Computed values

monoclinic IrTlBr₆ [C2/m] / r2SCAN+rVV10 / Vzz(Tl) -12.0 ×10²¹ V/m² / η of the EFG at Tl 0.51
tetragonal PdCoAs [P4/nmm] / r²SCAN / Vzz(Co) -1.21 ×10²¹ V/m² / η of the EFG at Co 0.00 / size of the Co NMR quadrupolar coupling CQ 12.3 MHz / Co NQR frequency ν_NQR (highest line) 2.64 MHz / Vzz(As) -4.49 ×10²¹ V/m² / η of the EFG at As 0.00
SrBiBSe4 [C2/m] / r2SCAN+rVV10 / Vzz(Sr) -2.14 ×10²¹ V/m² / η of the EFG at Sr 0.68 / size of the Sr NMR quadrupolar coupling CQ 15.8 MHz / Sr NQR frequency ν_NQR (highest line) 2.52 MHz / Vzz(Bi) -39.2 ×10²¹ V/m² / η of the EFG at Bi 0.51
hexagonal V₃Ag₂PoS₆ [P-62m] / r²SCAN / Vzz(Ag) -8.51 ×10²¹ V/m² / η of the EFG at Ag 0.03 / Vzz(V) -4.66 ×10²¹ V/m² / η of the EFG at V 0.56 / size of the V NMR quadrupolar coupling CQ 5.85 MHz / V NQR frequency ν_NQR (highest line) 1.21 MHz
orthorhombic Al₃Pd₂Ba [Cmcm] / r²SCAN / Vzz(Ba) -12.5 ×10²¹ V/m² / η of the EFG at Ba 0.56 / size of the Ba NMR quadrupolar coupling CQ 71.3 MHz / Ba NQR frequency ν_NQR (highest line) 37.4 MHz / Vzz(Pd) -6.11 ×10²¹ V/m² / η of the EFG at Pd 0.33
C14H10N6S4Zn [P21212] / r2SCAN+rVV10 / Vzz(Zn) 1.47 ×10²¹ V/m² / η of the EFG at Zn 0.44 / size of the Zn NMR quadrupolar coupling CQ 4.33 MHz / Zn NQR frequency ν_NQR (highest line) 1.26 MHz
hexagonal IrAgS₂ [P6₃/mmc] / r²SCAN / Vzz(Ag) -23.1 ×10²¹ V/m² / η of the EFG at Ag 0.00 / Vzz(S) 0.46 ×10²¹ V/m² / η of the EFG at S 0.00 / size of the S NMR quadrupolar coupling CQ 0.779 MHz / S NQR frequency ν_NQR (highest line) 0.389 MHz
orthorhombic Al₅Pt₂Y [Immm] / r²SCAN / Vzz(Y) 11.2 ×10²¹ V/m² / η of the EFG at Y 0.22
Ca3Mg9Ag2 [Immm] / r²SCAN / Vzz(Ag) -5.44 ×10²¹ V/m² / η of the EFG at Ag 0.53
hexagonal Cr₅P₃ [P6₃/mcm] / r²SCAN / Vzz(P) 4.78 ×10²¹ V/m² / η of the EFG at P 0.07
ZrSnGe [Cmcm] / r²SCAN / Vzz(Ge) 11.1 ×10²¹ V/m² / η of the EFG at Ge 0.76 / size of the Ge NMR quadrupolar coupling CQ 52.6 MHz / Ge NQR frequency ν_NQR (highest line) 8.35 MHz
cubic Mg₃Y₃N [Fd-3m] / r²SCAN / Vzz(Y) -7.67 ×10²¹ V/m² / η of the EFG at Y 0.20 / Vzz(N) -0.65 ×10²¹ V/m² / η of the EFG at N 0.00 / size of the N NMR quadrupolar coupling CQ 0.322 MHz / N NQR frequency ν_NQR (highest line) 0.242 MHz
monoclinic Pd₂Ni₂Ti₂HfAs₄ [Pm] / r²SCAN / Vzz(Hf) -12.7 ×10²¹ V/m² / η of the EFG at Hf 0.77 / size of the Hf NMR quadrupolar coupling CQ 1036 MHz / Hf NQR frequency ν_NQR (highest line) 208 MHz
orthorhombic SnSc₄GeC [Cmcm] / r²SCAN / Vzz(Sn) -6.17 ×10²¹ V/m² / η of the EFG at Sn 0.03 / Vzz(Ge) -4.41 ×10²¹ V/m² / η of the EFG at Ge 0.03 / size of the Ge NMR quadrupolar coupling CQ 20.9 MHz / Ge NQR frequency ν_NQR (highest line) 3.49 MHz
CaRhCu [Imma] / r²SCAN / Vzz(Ca) -0.69 ×10²¹ V/m² / η of the EFG at Ca 0.61 / size of the Ca NMR quadrupolar coupling CQ 0.677 MHz / Ca NQR frequency ν_NQR (highest line) 0.139 MHz / Vzz(Rh) -7.80 ×10²¹ V/m² / η of the EFG at Rh 0.10
orthorhombic Ga₃MgSr₄ [Pmm2] / r²SCAN / Vzz(Mg) 1.57 ×10²¹ V/m² / η of the EFG at Mg 0.06 / size of the Mg NMR quadrupolar coupling CQ 7.57 MHz / Mg NQR frequency ν_NQR (highest line) 2.27 MHz
orthorhombic AlVB₄ [Immm] / r²SCAN / Vzz(V) -0.91 ×10²¹ V/m² / η of the EFG at V 0.91 / size of the V NMR quadrupolar coupling CQ 1.14 MHz / V NQR frequency ν_NQR (highest line) 0.223 MHz / Vzz(Al) 0.77 ×10²¹ V/m² / η of the EFG at Al 0.30
C28H32N2O4S4 [P-1] / r2SCAN+rVV10 / Vzz(N) -12.2 ×10²¹ V/m² / η of the EFG at N 0.12 / size of the N NMR quadrupolar coupling CQ 6.03 MHz / N NQR frequency ν_NQR (highest line) 4.70 MHz
trigonal Bi₂YBa₃O₉ [P-3m1] / r²SCAN / Vzz(Y) -1.77 ×10²¹ V/m² / η of the EFG at Y 0.00 / Vzz(Bi) -4.82 ×10²¹ V/m² / η of the EFG at Bi 0.00 / size of the Bi NMR quadrupolar coupling CQ 49.2 MHz / Bi NQR frequency ν_NQR (highest line) 8.20 MHz
tetragonal Ir₅CoSc₂B₂ [P4/mbm] / r²SCAN / Vzz(B) 0.38 ×10²¹ V/m² / size of the B NMR quadrupolar coupling CQ 0.371 MHz / B NQR frequency ν_NQR (highest line) 0.187 MHz
Ca2MgAu3Ga4 [P-4m2] / r²SCAN / Vzz(Ca) 1.80 ×10²¹ V/m² / η of the EFG at Ca 0.27 / size of the Ca NMR quadrupolar coupling CQ 1.77 MHz / Ca NQR frequency ν_NQR (highest line) 0.377 MHz / Vzz(Mg) -0.55 ×10²¹ V/m² / η of the EFG at Mg 0.00
BaRh3Zn2 [P6/mmm] / r²SCAN / Vzz(Ba) 7.50 ×10²¹ V/m² / η of the EFG at Ba 0.00 / size of the Ba NMR quadrupolar coupling CQ 42.8 MHz / Ba NQR frequency ν_NQR (highest line) 21.4 MHz / Vzz(Rh) -7.40 ×10²¹ V/m² / η of the EFG at Rh 0.88
orthorhombic PtLaCa₂ [Cmcm] / r²SCAN / Vzz(Ca) -0.68 ×10²¹ V/m² / η of the EFG at Ca 0.75 / size of the Ca NMR quadrupolar coupling CQ 0.673 MHz / Ca NQR frequency ν_NQR (highest line) 0.136 MHz / η of the EFG at La 0.03
orthorhombic Cu₂BaS₂ / r²SCAN / Vzz(Ba) -6.50 ×10²¹ V/m² / η of the EFG at Ba 0.15 / size of the Ba NMR quadrupolar coupling CQ 37.1 MHz / Ba NQR frequency ν_NQR (highest line) 18.6 MHz